We ran GAM on Hg₄ZnSe₂Te₃ [R3m] and found that its volume of the conventional unit cell (hexagonal axes) is 1057 Å³ and its number of formula units Z is 3.
We ran r2SCAN on V₃Ru [Immm] and found that its volume of the conventional unit cell (8 atoms) is 105.3 Å³.
When MnB₂SiO₆ [R3̄] is calculated with PET-OMat-S (machine-learned potential), the unit cell volume (hexagonal axes) is 268.5 Å³ and the number of formula units Z is 3.
When La4P3Se [Pm-3m] is calculated with PET-OMAD-S (machine-learned potential), the volume of the conventional unit cell (8 atoms) is 216.3 Å³.
When KLaRu2Se6 [P4/mmm] is calculated with PBE, the conventional cell volume (Z = 1) is 242.5 Å³.
We ran PBEsol on Nb₇W₅ [Cmmm] and found that its unit cell volume is 398.2 Å³, its number of atoms in the cell is 24 and its volume per atom is 16.59 Å³.
We ran PBEsol on ZnCd₃SSe₂Te [Amm2] and found that its unit-cell volume is 433.9 Å³ and its number of formula units Z is 2.
We ran r2SCAN on ThHfN₃ [Pbam] and found that its conventional cell volume (Z = 4) is 286.0 Å³.
When V₅InC₂ [Immm] is calculated with MACE-MPA-0 (machine-learned potential), the unit cell volume (Z = 2) is 193.5 Å³.
When MgZrFe₄ [F4̄3m] is calculated with EAM (force field), the conventional cell volume (24 atoms) is 336.3 Å³ and the volume per atom is 14.01 Å³.
When NaSr4GdAg6(AsO4)6 [P-1] is calculated with r2SCAN, the unit cell volume (Z = 1) is 619.9 Å³ and the volume per atom is 14.76 Å³.
When Ag₂SiSeS₂ [Cmc2₁] is calculated with r2SCAN, the conventional cell volume is 541.7 Å³ and the number of atoms in the cell is 24.
When Mg2PtSi2 [P4/mbm] is calculated with PET-OMAD-S (machine-learned potential), the volume of the unit cell (Z = 2) is 164.8 Å³.
When MnAsO₄·H₂O [C2/c] is calculated with r2SCAN+rVV10, the unit-cell volume is 375.8 Å³, the number of formula units Z is 4 and the volume per atom is 10.44 Å³.
We ran r2SCAN on K₂LaYO₄ [P2/m] and found that its volume of the unit cell is 138.4 Å³ and its number of atoms in the cell is 8.
When SnO₂ [P6₃22] is calculated with HSE06, the cell volume is 296.5 Å³ and the number of formula units Z is 4.
When Zn₄S₂SeTe [P3m1] is calculated with PBEsol, the conventional cell volume is 353.6 Å³, the number of formula units Z is 2 and the volume per atom is 22.10 Å³.
When C₄H₆ [C2/m] is calculated with LDA, the volume of the conventional unit cell is 155.9 Å³ and the number of atoms in the cell is 20.
We ran PET-OMat-S (machine-learned potential) on Li₂BaSrBi₂ [C2/m] and found that its cell volume V is 382.5 Å³ and its number of atoms in the cell is 12.
We ran PET-MAD-S 1.6 (machine-learned potential) on Al3NAs2 [P3m1] and found that its cell volume (6 atoms) is 110.2 Å³.
When SrSnN₂ [P4/nmm] is calculated with r2SCAN, the volume of the unit cell (8 atoms) is 133.0 Å³.
We ran HSE06 on AuCu2Zn [I-4m2] and found that its unit cell volume is 111.5 Å³ and its number of formula units Z is 2.
We ran r2SCAN+rVV10 on o'-P₂O₅ and found that its unit cell volume (Z = 4) is 317.0 Å³.
We ran r2SCAN on ScPt₆Zn [P4/mmm] and found that its unit cell volume (Z = 1) is 121.9 Å³.